First-principles data

## Ba2CrN3 (space group Cmce)
r²SCAN results
cell volume V: 862.6 Å³
number of formula units Z: 8

## stannite-type Cu2CdSnTe4
PET-OMat-S+D3(BJ) (machine-learned potential) results
cell volume V (16 atoms): 474.2 Å³

## Ti3SnN (space group Cmcm)
N12 results
cell volume V (20 atoms): 290.3 Å³

## ZnCdTe2 (space group P-4m2)
mBEEF results
cell volume V: 127.4 Å³
number of formula units Z: 1

## ordered Cd0.5Hg0.5Se (space group Pmn21)
PET-MAD-S 1.6 (machine-learned potential) results
cell volume V (8 atoms): 234.6 Å³

## SrCuCoF7 (space group C2/c)
HSE results
cell volume V (40 atoms): 579.6 Å³

## BaPd6Ga12 (space group R-3m)
r²SCAN results
cell volume V (hexagonal axes, Z = 3): 998.6 Å³

## ordered Ca0.5Sr0.5O2 (space group C2/m)
r2SCAN+D4 results
cell volume V (12 atoms): 161.2 Å³
volume per atom: 13.44 Å³